First-principles data

Ag2BPd6 in Fm-3m, #225
functional: WC
energy of formation: -0.16 eV/atom

Mg8NiCu2 in C2/m
functional: DFT-r2SCAN
field gradient Vzz (Cu): 1.31 ×10²¹ V/m²
field gradient's asymmetry (Cu): 1
quadrupole coupling size (Cu): 6.95 MHz
highest NQR line (Cu): 4.01 MHz

CoITe in Pmmn, #59, isolated sheet, layer count 1
functional: r2SCAN+rVV10
cleavage energy: 0.30 J/m2

Br6CeMn in P-31m, #162
functional: r2SCAN+U+rVV10
gap slope with pressure: -27.6 meV/GPa
calculated gap slope with log volume: 0.32 eV
calculated least direct gap slope with log volume: 0.26 eV
log moment slope with log volume: 0.00
hydrostatic bulk modulus: 11.8 GPa

Cl6CsIn2Pu in P1, #1
functional: r2SCAN+rVV10 shifted to the HSE06 gap
refractive index at long wavelengths: 1.81
electronic permittivity: 3.29
refractive index at 589 nm: 1.85
birefringence at long wavelengths: 0.042
birefringence at 589 nm: 0.046
Abbe number: 30

Ca2Pt4ZnGa3 in P-4m2
functional: DFT-r2SCAN
permittivity at 633 nm (ε1): -11
permittivity at 633 nm (ε2): 16

Mn3Ge in P63/mmc, at 16 GPa
functional: PET-OMat-S (machine-learned potential)
volume: 11.0 Å³/atom

BaNi2P4 in I4/mmm, (110) surface, ending in half a plane of Ba over 2 P
functional: DFT-r2SCAN
tensile surface stress averaged over directions: -0.3 N/m